| Crystal | Space group | Functional | Result |
|---|---|---|---|
| La$_2$AgAuGa$_4$ | #38 | hybrid DFT (HSE06) | density of states within about 0.4 eV of the Fermi energy 0.299 states/eV per atom; arithmetic mean of the Voigt and Reuss shear moduli 45.19 GPa; Young's modulus E in the Hill approximation 113.2 GPa; highest zone-center phonon frequency of the computed cell 209.5 cm-1; LaAuGa$_2$–LaAgGa$_2$ mixing energy (Cmcm endmembers as reference) 4.094 meV/atom; ν (Hill average) 0.252 |
| Ba$_2$Pt$_3$ZnSi$_4$ | #21 | DFT (r2SCAN) | density of states within about 0.4 eV of the Fermi energy 0.445 states/eV per atom |